DFT results

Within r2SCAN+U shifted to the HSE06 gap, perovskite TlCoF3 is found to have a direct absorption onset at α = 10 μm⁻¹ of 5.34 eV, an optical absorption coefficient for vertical transitions at a wavelength of 589 nm of 0.00 per μm and a theoretical maximum power conversion efficiency of a 0.5 μm thick solar cell from direct absorption of 0.0 %. Rb3(SeO4)F [P-43m] was studied in r2SCAN shifted to the HSE06 gap, where its direct absorption onset at α = 10 μm⁻¹ equals 7.33 eV, its optical absorption coefficient for vertical transitions at a wavelength of 589 nm equals 0.00 per μm and its theoretical maximum power conversion efficiency of a 0.5 μm thick solar cell from direct absorption equals 0.0 %. Within r2SCAN+rVV10 shifted to the HSE06 gap, Na2MnPa2Se6 [C2/m, #12] is found to have a direct absorption onset at α = 10 μm⁻¹ of 3.50 eV. BaPbOsO6 [P312, #149] was studied in r2SCAN shifted to the HSE06 gap with spin–orbit coupling, where its direct absorption onset at α = 10 μm⁻¹ equals 1.18 eV and its theoretical maximum power conversion efficiency of a 0.5 μm thick solar cell from direct absorption equals 28.1 %. Ra2PtPuO6 [Fm-3m] was studied in r2SCAN shifted to the HSE06 gap, where its direct absorption onset at α = 10 μm⁻¹ equals 3.08 eV, its optical absorption coefficient for vertical transitions at a wavelength of 589 nm equals 0.00 per μm and its theoretical maximum power conversion efficiency of a 0.5 μm thick solar cell from direct absorption equals 7.0 %. Within r2SCAN+rVV10 shifted to the HSE06 gap, Fr2KLuCl6 [Fm-3m] is found to have a direct absorption onset at α = 10 μm⁻¹ of 6.93 eV, an optical absorption coefficient for vertical transitions at a wavelength of 589 nm of 0.00 per μm and a theoretical maximum power conversion efficiency of a 0.5 μm thick solar cell from direct absorption of 0.0 %. Within r2SCAN+rVV10 shifted to the HSE06 gap, K3PS3 [P213, #198] is found to have a direct absorption onset at α = 10 μm⁻¹ of 3.68 eV, an optical absorption coefficient for vertical transitions at a wavelength of 589 nm of 0.00 per μm and a theoretical maximum power conversion efficiency of a 0.5 μm thick solar cell from direct absorption of 0.6 %. RbSm3F10 [Fm-3m, #225] was studied in r2SCAN shifted to the HSE06 gap, where its direct absorption onset at α = 10 μm⁻¹ equals 9.51 eV, its optical absorption coefficient for vertical transitions at a wavelength of 589 nm equals 0.00 per μm and its theoretical maximum power conversion efficiency of a 0.5 μm thick solar cell from direct absorption equals 0.0 %.